PbSc2O4 (Pnma) by r2SCAN => volume of the conventional unit cell 358.1 Å³, number of formula units Z 4
moissanite-6H (SiC) by SevenNet-0 (machine-learned potential) => volume of the conventional unit cell (Z = 6) 125.9 Å³